First-principles data

Crystal & Symmetry & System & expt. & Method & n at 193 nm & Imaginary part of the refractive index at 193 nm \\
\hline
Se & No. 166 & under 1.5 GPa pressure & Se (amorphous) at ambient pressure: refractive index = 2.45 (at 2000 nm) & r²SCAN+D3(BJ) & 1.547 & 1.168 \\